First-principles data

With r²SCAN, we obtain for W2Nb2Ge3Si5 (space group P4mm) a unit cell volume of 175.1 Å³, a number of atoms in the cell of 12 and a volume per atom of 14.59 Å³.

Calculations on Rb2Cu2Mn2Te3S (space group C2) with HSE (remark: not the ground state) yield a unit-cell volume of 567.2 Å³ and a number of formula units Z of 2.

Calculations on ScSbO3 (space group Pnma) with r²SCAN yield a unit cell volume of 256.8 Å³ and a number of atoms in the cell of 20.

With r²SCAN+D3(BJ), we obtain for C14H4S12 (space group P-1) a conventional cell volume (Z = 1) of 454.4 Å³.